Simulation summary

* SrBa3 [Fm-3m, cubic]: PBEsol mean linear thermal expansion coefficient at 300 K 19.95 10⁻⁶/K, mean Grüneisen parameter at 300 K 0.789, heat capacity at constant pressure at 300 K 104.56 J/(mol K), entropy at 298.15 K 243.36 J/(mol K)
* AlAgCs2C6 [Imm2, orthorhombic]: a learned potential, harmonic, at constant volume, on a structure that the potential relaxed and DFT didn't harmonic heat capacity at 298 K by a learned potential 192 J/(mol K)
* K2LiSb [Cmcm]: PET-MAD, harmonic (on a structure that the potential relaxed and DFT didn't) ratio of the lowest phonon gap's upper edge to its lower (1 if there is no gap) by a learned potential 1.43, zero-point energy by a learned potential 24.8 meV per atom, vibrational entropy at 298 K by a learned potential 171.6 J/(mol K), harmonic heat capacity at 298 K by a learned potential 94.8 J/(mol K)
* CsRbGeF6 [P3m1]: PBEsol, quasi-harmonic to first order, at constant pressure, with the electrons' part, if any heat capacity at constant pressure at 300 K by PBEsol 198.9 J/(mol K)
* SnHgDy2 [Fm-3m, cubic]: a learned potential, quasi-harmonic to first order, at constant pressure, on a structure that the potential relaxed and DFT didn't heat capacity at constant pressure at 300 K by a learned potential 100.8 J/(mol K)
* AlRu2Sb [Fm-3m, cubic], element: Sb: PBEsol, harmonic ratio of the lowest phonon gap's upper edge to its lower (1 if there is no gap) by PBEsol 1.13, zero-point energy by PBEsol 36.5 meV per atom, vibrational entropy at 298 K by PBEsol 114.8 J/(mol K), harmonic heat capacity at 298 K by PBEsol 92.0 J/(mol K), mean frequency of Sb's vibrations by PBEsol 169 cm⁻¹, root-mean-square displacement of Sb along one axis at 298 K by PBEsol 0.056 Å
* lanthanum scandate (LaScO3) [P-6m2, hexagonal]: PET-OMAD-S (machine-learned potential) entropy at 298.15 K 115.55 J/(mol K)
* InCd [P4/mmm, tetragonal]: PBEsol, quasi-harmonic to first order, at constant pressure, with the electrons' part, if any heat capacity at constant pressure at 300 K by PBEsol 54.4 J/(mol K)